## BaPu2Cl8 in Cm
r²SCAN+U results
E above hull: 16 meV atom⁻¹
mass density: 5.20 g/cc

## RbScCr2O8 in Pnma
r²SCAN results
E above hull: 6 meV atom⁻¹
E_coh: 5.24 eV per atom
mass density: 3.25 g/cc

## Cs2NaGdI6 in Fm-3m
r²SCAN+rVV10 results
E above hull: 11 meV atom⁻¹
E_coh: 3.24 eV per atom
mass density: 4.47 g/cc
formation energy with SOC: -1.656 eV per atom

## C2H4N8O2Rb2 in P21/c
r²SCAN+rVV10 results
E above hull: 162 meV atom⁻¹
E_coh: 4.39 eV per atom
mass density: 2.56 g/cc

## Ca2MnAl2Si4BO16 in P-1
r²SCAN+U results
E above hull: 77 meV atom⁻¹
mass density: 3.30 g/cc

## CaAgPaS4 in Imma
r²SCAN+rVV10 results
E above hull: 40 meV atom⁻¹
E_coh: 5.10 eV per atom
mass density: 4.76 g/cc
formation energy with SOC: -1.603 eV per atom

## LiSr2BiS4 in Imma
r²SCAN results
E above hull: 54 meV atom⁻¹
E_coh: 4.01 eV per atom
mass density: 4.36 g/cc
formation energy with SOC: -1.556 eV per atom

## C5H9FN2O3 in P212121
r²SCAN+rVV10 results
E above hull: 164 meV atom⁻¹
E_coh: 4.54 eV per atom
mass density: 1.51 g/cc